cubic FNSiSnZn6 [F-43m] | PET-MAD-S 1.6 (machine-learned potential) | formation energy 0.2 eV per atom